First-principles data

trigonal Tl3SnV2F9 (P-3m1) | r2SCAN+U | electron band mass: 0.96 m₀
monoclinic La2CuFeO6 (P21/c) | r2SCAN+U | electron band mass: 1.40 m₀
SiSCl (P-1) | r2SCAN+rVV10 | electron band mass: 0.66 m₀
trigonal Li2ThBr6 (P-31m) | rVV10 (remark: doubtful) | electron band mass: 6.29 m₀
monoclinic Al2S2Se (C2/m), 2D slab, layer number N = 1 | HISS | electron band mass: 0.67 m₀
triclinic C28H22Cl2N2 (P-1) | r2SCAN+rVV10 | electron band mass: 4.30 m₀
orthorhombic BaTaN2 (Cmce) | r²SCAN | electron band mass: 0.84 m₀
hexagonal SrSnSi3O9 (P-6c2) | r²SCAN | electron band mass: 0.51 m₀
monoclinic selenium dioxide (Cc) | r2SCAN+D3(BJ) (remark: doubtful) | electron band mass: 1.51 m₀
BSiPN4 (R3) | r²SCAN | electron band mass: 1.56 m₀
orthorhombic FeGaO3 (Pna21) | r2SCAN+U | electron band mass: 11.00 m₀
rhombohedral La3Mg2Sb3O14 (R-3m) | r²SCAN | electron band mass: 0.44 m₀
triclinic C12H14ClN5O4 (P-1) | r2SCAN+rVV10 | electron band mass: 14.00 m₀
Cd5S4Se (R3m), -1% biaxial strain in the (0001) plane | r²SCAN | electron band mass: 0.14 m₀
Li2IBr (I-42d) | PBEsol | electron band mass: 0.36 m₀
monoclinic K2HoYSe4 (P2/m) | r2SCAN+rVV10 | electron band mass: 0.55 m₀
orthorhombic Ba2LaAcO4I2 (Amm2) | optPBE-vdW | electron band mass: 0.41 m₀
triclinic Ce4MgTi3O12 (P-1) | r2SCAN+U | electron band mass: 6.40 m₀
monoclinic MgCu2SiTe3S (Pc) | mBJ | electron band mass: 0.50 m₀
tetragonal AgAu5TaNbS8 (P-4m2) | PBEsol | electron band mass: 0.26 m₀
CaAl2SiGeO8 (P3) | r²SCAN | electron band mass: 0.47 m₀
tetragonal Fr3Ca2I2Cl5 (I4/mmm) | r2SCAN+rVV10 | electron band mass: 0.34 m₀
tetragonal In4AlN5 (I-4m2) | HSE06 | electron band mass: 0.11 m₀
rhombohedral CaPdSb2O6 (R3) | MN12-L | electron band mass: 0.92 m₀